Simulation summary

According to PET-OMAD-S (machine-learned potential), CaO₄Sr₃ (No. 221) has a mean linear thermal expansivity at 300 K of 18.69 ×10⁻⁶ K⁻¹, a Gruneisen gamma at 300 K of 2.297, a molar heat capacity at constant pressure and 300 K of 185.84 J/(mol K) and a S(298.15 K) of 221.68 J/(mol K). According to PBEsol, harmonic, at constant volume, BBeIr₂Lu (No. 107) (element: Ir) has a harmonic C_v(298 K) from PBEsol of 104.0 J/(mol K). According to DFT-PBEsol, B2 ReTi has a mean linear thermal expansivity at 300 K of 6.256 ×10⁻⁶ K⁻¹, a Gruneisen gamma at 300 K of 1.771, a molar heat capacity at constant pressure and 300 K of 47.26 J/(mol K) and a S(298.15 K) of 59.36 J/(mol K). At the PBEsol, harmonic level, AlGeNd (No. 109) shows a vibrational entropy at 298 K (PBEsol) of 99.3 J/(mol K), a lowest phonon frequency at cell-doubling q-points (PBEsol, negative if imaginary) of 62 cm-1, a GGA-PBEsol frequency of the top Gamma-point phonon excluding the LO shift of 381 cm-1, a centroid of the PBEsol phonon density of states of 182 cm-1, a ZPE (PBEsol) of 33.8 meV/atom and a ratio of upper to lower edge frequency of the lowest phonon band gap (PBEsol, 1 if no gap) of 1.65. At the a learned potential, harmonic, at constant volume, on a structure that the potential relaxed and DFT didn't level, BaFO₃V (No. 62) shows a harmonic heat capacity at 298 K by a learned potential of 116.4 J/(mol K). At the r2SCAN, harmonic, at constant volume level, NiScSi₂ (No. 63) (element: Ni) shows a constant-volume heat capacity at 298 K (r2SCAN, harmonic approximation) of 86.8 J/(mol K). According to PBEsol, harmonic, Li₂NiP₂ (No. 119) has a ratio of upper to lower edge frequency of the lowest phonon band gap (PBEsol, 1 if no gap) of 1.39, a ZPE (PBEsol) of 53.1 meV/atom and a vibrational entropy at 298 K (PBEsol) of 113.0 J/(mol K). At the r2SCAN+rVV10, harmonic, at constant volume level, CsP₂PdRb (No. 63) (element: Rb) shows a constant-volume heat capacity at 298 K (r2SCAN, harmonic approximation) of 117.0 J/(mol K). At the PBEsol, quasi-harmonic to first order, at constant pressure, with the electrons' part, if any level, DyCoIn5 (P4/mmm) shows an isobaric heat capacity C_p at 300 K (PBEsol) of 175.7 J/(mol K). At the PBEsol, quasi-harmonic to first order, at constant pressure, with the electrons' part, if any level, VNiP (P-62m) shows an isobaric heat capacity C_p at 300 K (PBEsol) of 67.5 J/(mol K). At the PET-OMAD-S (machine-learned potential) level, As₂BaCd₂ (No. 12) shows a mean linear thermal expansivity at 300 K of 17.54 ×10⁻⁶ K⁻¹, a Gruneisen gamma at 300 K of 1.648, a molar heat capacity at constant pressure and 300 K of 124.65 J/(mol K) and a S(298.15 K) of 219.80 J/(mol K). According to PET-OMAD-S (machine-learned potential), GaAl3As4 (R3m) has a frequency of the lowest Γ-point optical mode (negative values denote imaginary frequencies) of 50.44 cm-1, a mean linear thermal expansivity at 300 K of 4.739 ×10⁻⁶ K⁻¹, a Gruneisen gamma at 300 K of 0.579, a molar heat capacity at constant pressure and 300 K of 180.16 J/(mol K) and a S(298.15 K) of 235.12 J/(mol K).